DFT results

With r2SCAN, we obtain for monoclinic Sr2N2F (space group C2/c) an elastic stiffness C44 of 30.8 GPa, an elastic stiffness C55 of 34.1 GPa, an elastic stiffness C66 of 24.3 GPa, an elastic stiffness C15 of 3.8 GPa, an elastic stiffness C25 of 1.4 GPa and an elastic stiffness C35 of 12.3 GPa.
With r2SCAN, we obtain for orthorhombic MgPdZn (space group Imma) an elastic stiffness C11 of 172 GPa, an elastic stiffness C12 of 47.2 GPa, an elastic stiffness C13 of 83.2 GPa, an elastic stiffness C22 of 208 GPa, an elastic stiffness C23 of 79.6 GPa and an elastic stiffness C33 of 162 GPa.
With r2SCAN, we obtain for NaLiB4O7 (space group Fdd2) an elastic stiffness C44 of 66.6 GPa, an elastic stiffness C55 of 49.4 GPa and an elastic stiffness C66 of 62.2 GPa.
Calculations on monoclinic FePt3Zn (space group C2/c) with r2SCAN yield an elastic stiffness C46 of -18.8 GPa.
With r2SCAN, we obtain for rhombohedral ordered Ba0.75Ca0.25Mg2 (space group R3m) an elastic stiffness C11 of 43.4 GPa, an elastic stiffness C12 of 15.5 GPa, an elastic stiffness C13 of 14.8 GPa, an elastic stiffness C33 of 42.4 GPa, an elastic stiffness C44 of 13.3 GPa and an elastic stiffness C14 of -1.8 GPa.
Calculations on Mn2TiSe3 (space group Pm) with r2SCAN+rVV10 yield an elastic stiffness C11 of 62.5 GPa, an elastic stiffness C12 of 17.6 GPa, an elastic stiffness C13 of 26.5 GPa, an elastic stiffness C22 of 91.8 GPa, an elastic stiffness C23 of 31.7 GPa and an elastic stiffness C33 of 85.9 GPa.
Calculations on Sr2LaPt9 (space group R-3m) with r2SCAN yield an elastic stiffness C11 of 247 GPa, an elastic stiffness C12 of 121 GPa, an elastic stiffness C13 of 105 GPa, an elastic stiffness C33 of 264 GPa, an elastic stiffness C44 of 57.1 GPa and an elastic stiffness C14 of 9.3 GPa.
With r2SCAN, we obtain for orthorhombic CoIr (space group Pmma) an elastic stiffness C44 of 130 GPa, an elastic stiffness C55 of 104 GPa and an elastic stiffness C66 of 111 GPa.
With r2SCAN, we obtain for hexagonal Y3CoGa3Ge2 (space group P-62m) an elastic stiffness C11 of 147 GPa, an elastic stiffness C12 of 50.4 GPa, an elastic stiffness C13 of 54.0 GPa, an elastic stiffness C33 of 187 GPa and an elastic stiffness C44 of 88.7 GPa.
Calculations on tetragonal Sc2SnO2 (space group I4/mmm) with r2SCAN yield an elastic stiffness C11 of 167 GPa, an elastic stiffness C12 of 76.8 GPa, an elastic stiffness C13 of 30.5 GPa, an elastic stiffness C33 of 130 GPa, an elastic stiffness C44 of 11.5 GPa and an elastic stiffness C66 of 85.1 GPa.
With r2SCAN, we obtain for BaNiGe (space group Pnma) an elastic stiffness C44 of 24.7 GPa, an elastic stiffness C55 of 20.8 GPa and an elastic stiffness C66 of 9.1 GPa.
With r2SCAN, we obtain for TiAg3 (space group P4/nmm) an elastic stiffness C11 of 173 GPa, an elastic stiffness C12 of 61.8 GPa, an elastic stiffness C13 of 91.4 GPa, an elastic stiffness C33 of 140 GPa, an elastic stiffness C44 of 49.3 GPa and an elastic stiffness C66 of 18.1 GPa.
Calculations on MnP-type PdGe (space group Pnma) with r2SCAN yield an elastic stiffness C11 of 199 GPa, an elastic stiffness C12 of 122 GPa, an elastic stiffness C13 of 99.7 GPa, an elastic stiffness C22 of 157 GPa, an elastic stiffness C23 of 121 GPa and an elastic stiffness C33 of 195 GPa.
Calculations on monoclinic Ca2PtGaO6 (space group P21/c) with r2SCAN yield an elastic stiffness C11 of 259 GPa, an elastic stiffness C12 of 139 GPa, an elastic stiffness C13 of 129 GPa, an elastic stiffness C22 of 276 GPa, an elastic stiffness C23 of 132 GPa and an elastic stiffness C33 of 285 GPa.
Calculations on triclinic NaCaMn3Si5O14(OH) (space group P-1) with r2SCAN+U yield an elastic stiffness C44 of 59.3 GPa, an elastic stiffness C55 of 45.1 GPa, an elastic stiffness C66 of 39.1 GPa, an elastic stiffness C14 of 4.5 GPa, an elastic stiffness C15 of 9.4 GPa and an elastic stiffness C16 of 11.4 GPa.
Calculations on orthorhombic Ca4InGeN2 (space group Amm2) with r2SCAN yield an elastic stiffness C11 of 128 GPa, an elastic stiffness C12 of 27.4 GPa, an elastic stiffness C13 of 36.3 GPa, an elastic stiffness C22 of 115 GPa, an elastic stiffness C23 of 24.8 GPa and an elastic stiffness C33 of 81.5 GPa.
Calculations on Nd3TaO7 (space group C2221) with r2SCAN yield an elastic stiffness C11 of 161 GPa, an elastic stiffness C12 of 82.1 GPa, an elastic stiffness C13 of 98.7 GPa, an elastic stiffness C22 of 261 GPa, an elastic stiffness C23 of 116 GPa and an elastic stiffness C33 of 299 GPa.
Calculations on trigonal CAS2 (space group P-3c1) with r2SCAN yield an elastic stiffness C11 of 197 GPa, an elastic stiffness C12 of 84.9 GPa, an elastic stiffness C13 of 56.1 GPa, an elastic stiffness C33 of 168 GPa, an elastic stiffness C44 of 38.5 GPa and an elastic stiffness C14 of 3.4 GPa.
Calculations on monoclinic La4B4Br5 (space group C2/m) with r2SCAN+rVV10 yield an elastic stiffness C46 of 6.4 GPa.
Calculations on hexagonal CaLa2Ag6 (space group P6/mmm) with r2SCAN yield an elastic stiffness C11 of 97.6 GPa, an elastic stiffness C12 of 74.9 GPa, an elastic stiffness C13 of 40.7 GPa, an elastic stiffness C33 of 47.9 GPa and an elastic stiffness C44 of 16.3 GPa.
With r2SCAN, we obtain for orthorhombic HfZr2Ir2CuAl3 (space group Amm2) an elastic stiffness C44 of 84.9 GPa, an elastic stiffness C55 of 107 GPa and an elastic stiffness C66 of 111 GPa.
With r2SCAN, we obtain for hexagonal Rb2SnSi3O9 (space group P63/m) an elastic stiffness C11 of 141 GPa, an elastic stiffness C12 of 30.9 GPa, an elastic stiffness C13 of 52.9 GPa, an elastic stiffness C33 of 180 GPa and an elastic stiffness C44 of 44.3 GPa.
With r2SCAN, we obtain for monoclinic Nb2Se (space group C2/m) an elastic stiffness C46 of -4.9 GPa.
Calculations on trigonal HgSbAs (space group P3m1) with r2SCAN+rVV10 yield an elastic stiffness C11 of 76.1 GPa, an elastic stiffness C12 of 17.1 GPa, an elastic stiffness C13 of 24.9 GPa, an elastic stiffness C33 of 37.7 GPa, an elastic stiffness C44 of 15.0 GPa and an elastic stiffness C14 of -13.8 GPa.